First-principles data

Formula  Space group  Theory  Result
Cs2KGa9  I-4m2, #119  r2SCAN  Vzz at the Cs nucleus -7.39 ×10²¹ V/m²; electric field gradient asymmetry η at the cesium nucleus 0.00; magnitude of the Cs quadrupole coupling constant 0.613 MHz; highest Cs NQR frequency 0.131 MHz; Vzz at the K nucleus -1.51 ×10²¹ V/m²; electric field gradient asymmetry η at the potassium nucleus 0.00
Co2Pt3NiCuAu  P-1  MACE-MPA-0 (machine-learned potential)  Voigt–Reuss–Hill shear modulus 67.98 GPa; polycrystalline Young's modulus (Hill) 183.6 GPa; highest Gamma-point phonon wavenumber of the calculated cell 243.2 cm⁻¹; ΔH_mix relative to Co2Pt3NiCu2 (C2/m) and Co2Pt3NiAu2 (C2/m) -1.797 meV/atom; ν (Hill average) 0.350; longitudinal wave velocity of the polycrystalline aggregate 4.405 km/s